Computed values

Calculations on tantalum sulfide (TaS2) [R-3m] with PBE+D3(BJ) yield a conventional cell volume (hexagonal axes) of 171.1 Å³ and a number of formula units Z of 3. With DFT (PBEsol), we obtain for CaB5C [P4mm] a unit cell volume (7 atoms) of 66.01 Å³. With HISS, we obtain for La2PtSi3 [Imm2] a volume of the unit cell (Z = 2) of 258.1 Å³ and a volume per atom of 21.50 Å³. Calculations on Ti4Co7Ge3Si3 [R3m] with DFT (PBEsol) yield a cell volume (hexagonal axes) of 629.0 Å³, a number of atoms in the cell of 51 and a volume per atom of 12.33 Å³. With DFT (PBEsol), we obtain for BaGa5 intermetallic [P6/mmm] a unit-cell volume of 131.4 Å³, a number of atoms in the cell of 6 and a volume per atom of 21.90 Å³. With DFT (PBEsol), we obtain for Sn4Zn3PbSe2Te6 [Pm] a unit-cell volume (Z = 1) of 463.1 Å³. Calculations on RuAl2 [Fddd] with TM yield a cell volume of 328.0 Å³ and a number of formula units Z of 8. With hybrid DFT (HSE06), we obtain for copper gallium titanium oxide (CuGa7Ti8O28) [P1] a volume of the conventional unit cell of 556.6 Å³, a number of formula units Z of 1 and a volume per atom of 12.65 Å³.